Task: estimate the DFT-r2SCAN result for intermetallic Mo4CuPt2Ni in Amm2.
Answer: unit cell volume (Z = 2) 229.5 Å³ and volume per atom 14.35 Å³

Task: estimate the DFT-PBEsol result for CVMo in P3m1.
Answer: unit cell volume (Z = 3) 103.5 Å³ and volume per atom 11.50 Å³

Task: estimate the DFT-PBEsol result for MgCd3Se4 in C2/m.
Answer: unit cell volume 350.4 Å³ and number of formula units Z 2

Task: estimate the DFT-r2SCAN result for YIr3B2 (yttrium iridium boride) in P6/mmm.
Answer: unit cell volume (6 atoms) 80.22 Å³

Q: What does DFT-r2SCAN give for intermetallic Mg2Ru5Sn3 in R-3m?
A: The unit cell volume (hexagonal axes, Z = 3) is 471.3 Å³.

Task: estimate the DFT (LDA) result for BiSbO4 in I41/a.
Answer: unit cell volume 315.0 Å³ and number of atoms in the cell 24

Q: What does DFT (LDA) give for PbAs2Se2Te2 in R-3m?
A: The unit cell volume (hexagonal axes) is 543.7 Å³ and the number of atoms in the cell is 21.

Task: estimate the DFT (LDA) result for OsO2F4 in P61.
Answer: unit cell volume 492.5 Å³ and number of atoms in the cell 42

Q: What does DFT-PBE give for intermetallic Zr3Co6Ga2 in Im-3m?
A: The unit cell volume is 627.9 Å³ and the number of atoms in the cell is 44.

Task: estimate the DFT-r2SCAN result for MgSi12C12 in P-6m2.
Answer: unit cell volume 263.8 Å³, number of atoms in the cell 25 and volume per atom 10.55 Å³

Task: estimate the DFT-r2SCAN result for AgTaSe3 (silver tantalum selenide) in Cmcm.
Answer: unit cell volume 427.8 Å³, number of formula units Z 4 and volume per atom 21.39 Å³

Q: What does BLYP give for TiOBr in Pmmn (remark: it relaxed far from the starting structure)?
A: The unit cell volume is 204.6 Å³ and the number of formula units Z is 2.

Task: estimate the DFT-r2SCAN result for TaW4Pb in P4/nmm.
Answer: unit cell volume (12 atoms) 222.6 Å³ and volume per atom 18.55 Å³

Q: What does optPBE-vdW give for LiAlO2 in Pna21?
A: The unit cell volume is 166.0 Å³, the number of formula units Z is 4 and the volume per atom is 10.37 Å³.

Q: What does DFT-r2SCAN give for intermetallic Ir8Ni in Immm?
A: The unit cell volume is 249.7 Å³ and the number of atoms in the cell is 18.

Task: estimate the DFT-PBE result for B2 RhAl in Pm-3m.
Answer: unit cell volume 27.19 Å³ and number of formula units Z 1

Q: What does optB86b-vdW give for Ti2TaC3 (titanium tantalum carbide) in P-3m1?
A: The unit cell volume is 62.74 Å³ and the number of atoms in the cell is 6.

Q: What does DFT-r2SCAN give for GdWO4I in C2/m?
A: The unit cell volume (Z = 4) is 542.1 Å³.

Q: What does DFT-r2SCAN give for Pb3C2Ge in Cm?
A: The unit cell volume (Z = 2) is 271.2 Å³.

Q: What does HSE03 give for Sn2Ge3Se6 in C2?
A: The unit cell volume (22 atoms) is 577.2 Å³ and the volume per atom is 26.24 Å³.

Task: estimate the DFT-HSE06 result for intermetallic LaCu5 in F-43m.
Answer: unit cell volume (24 atoms) 378.3 Å³ and volume per atom 15.76 Å³

Task: estimate the r²SCAN+rVV10 result for Sr4SnTeSe in I212121.
Answer: unit cell volume 959.6 Å³ and number of atoms in the cell 28

Task: estimate the DFT-PBEsol result for V2O5 (vanadium oxide) in I4/mmm.
Answer: unit cell volume 1296 Å³ and number of atoms in the cell 112

Q: What does optPBE-vdW give for CaIr3B (calcium iridium boride) in Pm-3m?
A: The unit cell volume (5 atoms) is 75.61 Å³ and the volume per atom is 15.12 Å³.

Q: What does MS2 give for W2AlC (tungsten aluminum carbide) in P63/mmc?
A: The unit cell volume (8 atoms) is 103.2 Å³.

Q: What does DFT-PBEsol give for Ag2GaAsSe4 in I-4?
A: The unit cell volume is 413.4 Å³, the number of atoms in the cell is 16 and the volume per atom is 25.84 Å³.

Q: What does DFT-PBEsol give for Hf3Zr4Sc5Co2Bi4 in Amm2?
A: The unit cell volume (36 atoms) is 764.5 Å³.

Q: What does DFT-PBEsol give for intermetallic Y4Ni4Ga in C2/m?
A: The unit cell volume (18 atoms) is 334.9 Å³.

Task: estimate the DFT-PBE result for columbite MnNb2O6.
Answer: unit cell volume 428.8 Å³ and number of atoms in the cell 36

Task: estimate the PET-OMat-S (machine-learned potential) result for Ti4SnSiN2 in P-6m2.
Answer: unit cell volume 107.6 Å³, number of atoms in the cell 8 and volume per atom 13.45 Å³

Q: What does DFT-PBE give for CoFe in R-3m?
A: The unit cell volume (hexagonal axes, 6 atoms) is 68.09 Å³ and the volume per atom is 11.35 Å³.

Task: estimate the SevenNet-0 (machine-learned potential) result for YPdAs (yttrium palladium arsenide) in P63mc.
Answer: unit cell volume (6 atoms) 121.3 Å³ and volume per atom 20.22 Å³